DFT results

| Compound | Symmetry | Method | Remark | Result |
|---|---|---|---|---|
| Sc3NbC2O2 | P4/mmm | r2SCAN meta-GGA | - | cell volume V (8 atoms) 91.52 Å³ |
| Nb2CN | P3m1 | PET-OMat-S (machine-learned potential) | - | unit cell volume (4 atoms) 55.91 Å³ |
| KBa7Bi3Se3 | R3 | r2SCAN+rVV10 | - | unit cell volume (hexagonal axes) 1622 Å³; number of formula units Z 3 |
| LuOF | R-3m | HSE06 hybrid DFT | - | conventional cell volume (hexagonal axes, Z = 6) 225.6 Å³ |
| vacancy-ordered double perovskite Cs2TeCl6 | - | r2SCAN meta-GGA | - | conventional cell volume (36 atoms) 1182 Å³; volume per atom 32.82 Å³ |
| Fe6BSiGe | P-6 | SevenNet-0 (machine-learned potential) | - | unit cell volume (Z = 1) 98.03 Å³ |
| corundum-type Mg4Ta2O9 | P-3c1 | r2SCANh | - | unit-cell volume 320.7 Å³; number of atoms in the cell 30 |
| FeVO(PO4) | C2/c | PBE+U | - | unit cell volume (32 atoms) 370.6 Å³; volume per atom 11.58 Å³ |
| TiIrGe | Pnma | r2SCAN meta-GGA | - | volume of the unit cell (Z = 4) 182.8 Å³ |
| VCr5RhNi | Pmm2 | r2SCAN meta-GGA | doubtful | unit cell volume (8 atoms) 96.50 Å³; volume per atom 12.06 Å³ |
| GaScO3 | R32 | MACE-MPA-0 (machine-learned potential) | - | unit cell volume (hexagonal axes, 30 atoms) 329.7 Å³; volume per atom 10.99 Å³ |
| W3Ge4 | I4/mmm | r2SCAN meta-GGA | - | cell volume V 211.5 Å³; number of atoms in the cell 14; volume per atom 15.11 Å³ |
| Hf4TiAl3 | Fmmm | DFT (PBEsol) | - | cell volume V (Z = 4) 591.6 Å³; volume per atom 18.49 Å³ |
| PdSe | P4_2/mbc | rVV10 | - | conventional cell volume (48 atoms) 1015 Å³ |
| SrCuSn3 | I4mm | DFT-LDA | - | volume of the conventional unit cell (10 atoms) 242.9 Å³ |
| Zr4AuZn3 | P4/mmm | DFT (PBEsol) | - | unit cell volume (Z = 1) 145.7 Å³ |
| TiVSi4 | Amm2 | r2SCAN meta-GGA | - | unit cell volume 162.1 Å³; number of atoms in the cell 12 |
| 2H delafossite AuAlO2 | - | DFT (PBEsol) | - | volume of the conventional unit cell (8 atoms) 86.14 Å³ |
| Mn2GaB | Pmn2_1 | DFT (PBEsol) | - | volume of the unit cell (8 atoms) 87.32 Å³ |
| Sb3As | R3m | PW91 | - | volume of the conventional unit cell (hexagonal axes) 348.5 Å³; number of atoms in the cell 12 |
| AgBaSeF | P4/nmm | r2SCAN meta-GGA | - | volume of the conventional unit cell (8 atoms) 179.9 Å³ |
| NbMn3Pd12 | P4/mmm | SevenNet-0 (machine-learned potential) | - | unit cell volume 247.1 Å³; number of atoms in the cell 16; volume per atom 15.45 Å³ |
| CNH6F | R3m | PET-OMAD-S+D3(BJ) (machine-learned potential) | - | cell volume (hexagonal axes) 216.5 Å³; number of atoms in the cell 27 |
| Nb2Pb2C | P-3m1 | r2SCAN meta-GGA | - | cell volume 103.1 Å³; number of formula units Z 1 |
| LaYTl2Te2S2 | P2/m | PET-MAD-S 1.6 (machine-learned potential) | - | volume of the conventional unit cell (Z = 1) 264.6 Å³ |
| CoPt5 | P4/mmm | EAM (force field) | - | volume of the conventional unit cell 85.95 Å³; number of formula units Z 1; volume per atom 14.32 Å³ |
| NaGe2N3 | Cmc2_1 | HSE06 hybrid DFT | - | cell volume V (Z = 4) 291.6 Å³ |
| Au4Br3Cl | Cmm2 | r2SCAN+rVV10 | - | unit cell volume 423.8 Å³; number of formula units Z 2 |
| K2Ca2IBr5 | P1 | PET-OMat-S (machine-learned potential) | - | cell volume V (10 atoms) 391.0 Å³; volume per atom 39.10 Å³ |
| Li2Mg4InGa3Al2Te10 | P2 | r2SCAN+rVV10 | - | cell volume 1367 Å³; number of atoms in the cell 44; volume per atom 31.06 Å³ |
| ZrOSe | P4/nmm | RPBE | - | unit-cell volume 92.66 Å³; number of atoms in the cell 6; volume per atom 15.44 Å³ |
| Cu6Mn2S5 | Cc | r2SCAN meta-GGA | - | cell volume (Z = 4) 862.7 Å³ |